Simulation summary

When W₃MoO₁₂ (P4) is calculated with DFT-PBE, the unit cell volume is 227.4 Å³ and the number of atoms in the cell is 16.
We ran DFT (r2SCAN) on SrZn2Ge2O7 (Cmcm) and found that its unit cell volume is 690.7 Å³ and its number of formula units Z is 4.
When LaWN3 (R3c) is calculated with PET-OMat-S (machine-learned potential), the unit cell volume (hexagonal axes) is 394.1 Å³, the number of formula units Z is 6 and the volume per atom is 13.14 Å³.
When TiPt₂S₂Se₄ (P3m1) is calculated with rev-vdW-DF2, the unit cell volume (9 atoms) is 183.7 Å³ and the volume per atom is 20.42 Å³.
When 3C-SiC is calculated with r2SCAN+D3(BJ), the unit cell volume (8 atoms) is 81.77 Å³.
When HgZnS₂ (P2) is calculated with DFT-PBEsol, the unit cell volume is 237.6 Å³ and the number of formula units Z is 3.
We ran PW91 on LiZnAlF₆ (P312) and found that its unit cell volume is 94.34 Å³ and its number of formula units Z is 1.
When ZnHg4Se2Te3 (I-4m2) is calculated with DFT-PBEsol, the unit cell volume is 616.8 Å³, the number of formula units Z is 2 and the volume per atom is 30.84 Å³.
When MgZnO₂ (R3m) is calculated with PET-MAD-S 1.6 (machine-learned potential), the unit cell volume (hexagonal axes) is 141.7 Å³ and the number of atoms in the cell is 12.
When Cu2GeSe3 (Cm) is calculated with SevenNet-0 (machine-learned potential), the unit cell volume is 266.8 Å³, the number of formula units Z is 2 and the volume per atom is 22.23 Å³.
When InAl₃AsBi₃ (Amm2) is calculated with rev-vdW-DF2, the unit cell volume (16 atoms) is 515.3 Å³ and the volume per atom is 32.20 Å³.
When Pd₅PtC₂ (C2) is calculated with r2SCAN+rVV10, the unit cell volume (Z = 2) is 208.9 Å³.
We ran MS1 on TaAl (Cmmm) and found that its unit cell volume is 65.67 Å³, its number of formula units Z is 2 and its volume per atom is 16.42 Å³.
When PdTeSe (C2/m) is calculated with DFT-PBE, the unit cell volume is 273.3 Å³ and the number of formula units Z is 4.
We ran r2SCAN+rVV10 on ScNbF₇ (Fmmm) and found that its unit cell volume (72 atoms) is 954.0 Å³.
We ran DFT (r2SCAN) on Ti2WC2 (Cm) and found that its unit cell volume is 115.9 Å³ and its number of formula units Z is 2.